{"compound": "Rb2LiRhBr6", "space_group": "P-3m1", "method": "r2SCAN meta-GGA", "volume of the conventional unit cell (Z = 1) [Å³]": 303.2, "volume per atom [Å³]": 30.32}
{"compound": "Ni₃Pt₇", "space_group": "No. 12", "method": "r2SCAN meta-GGA", "volume of the unit cell (20 atoms) [Å³]": 282.0}